First-principles data

When Fe6SiGe2 (space group P-62m, hexagonal) is calculated with r2SCAN meta-GGA, the transverse speed of sound in a polycrystal is 2.938 km/s and the elastic Debye temperature is 426.6 K.

When Zn7Se2S4Te (space group Cm, monoclinic) is calculated with Stillinger-Weber (force field), the transverse speed of sound in a polycrystal is 2.733 km/s and the elastic Debye temperature is 324.8 K.

When Ni8Al (space group I4/mmm, tetragonal) is calculated with DFT (PBEsol), the transverse speed of sound in a polycrystal is 3.405 km/s and the elastic Debye temperature is 515.8 K.

We ran PET-OMat-S (machine-learned potential) on Ta3NbV6Al2 (space group R3m) and found that its transverse speed of sound in a polycrystal is 2.673 km/s and its elastic Debye temperature is 359.6 K.

When MnCuFe8Pd4Ni2 (space group I4/mmm) is calculated with PET-OMat-S (machine-learned potential), the transverse speed of sound in a polycrystal is 2.769 km/s and the elastic Debye temperature is 392.4 K.

We ran DFT (PBEsol) on ThSnSe3 (space group P2_1/m, monoclinic) and found that its transverse speed of sound in a polycrystal is 1.959 km/s and its elastic Debye temperature is 215.6 K.

When CaSnTi2O6 (space group Amm2, orthorhombic) is calculated with DFT-LDA, the transverse speed of sound in a polycrystal is 3.237 km/s and the elastic Debye temperature is 468.1 K.

We ran r2SCAN meta-GGA on Li2HgSnSSe3 (space group Cm, monoclinic) and found that its transverse speed of sound in a polycrystal is 1.734 km/s and its elastic Debye temperature is 196.8 K.

When MgBe3Po4 (space group P-43m, cubic) is calculated with PET-MAD-S 1.6 (machine-learned potential), the transverse speed of sound in a polycrystal is 1.825 km/s and the elastic Debye temperature is 199.6 K.

We ran Stillinger-Weber (force field) on ordered Cd0.25Hg0.25Zn0.5Te (space group Aem2, orthorhombic) (ordered, space group Cm, 62% unlike pairs) and found that its transverse speed of sound in a polycrystal is 1.713 km/s and its elastic Debye temperature is 182.0 K.

When MgCdO2 (space group R3m) is calculated with DFT (PBEsol), the transverse speed of sound in a polycrystal is 2.368 km/s and the elastic Debye temperature is 330.9 K.

We ran DFT (PBEsol) on Sr2PtO4 (space group Cmmm) and found that its transverse speed of sound in a polycrystal is 2.670 km/s and its elastic Debye temperature is 348.0 K.

When Hf2Zr2Zn2In5 (space group Pm, monoclinic) is calculated with r2SCAN meta-GGA, the transverse speed of sound in a polycrystal is 2.540 km/s and the elastic Debye temperature is 306.4 K.

We ran DFT (PBEsol) on WGeSi (space group I4mm, tetragonal) and found that its transverse speed of sound in a polycrystal is 3.874 km/s and its elastic Debye temperature is 526.0 K.

We ran HSE06 hybrid DFT on CrMoP2 (space group P-3m1, trigonal) ((1+1) SL) and found that its transverse speed of sound in a polycrystal is 5.050 km/s and its elastic Debye temperature is 705.8 K.

When ordered Rb0.25K0.25Na0.5Mg0.25Zn0.75P (space group Cm, monoclinic) is calculated with PET-OMAD-S (machine-learned potential), the transverse speed of sound in a polycrystal is 2.424 km/s and the elastic Debye temperature is 285.2 K.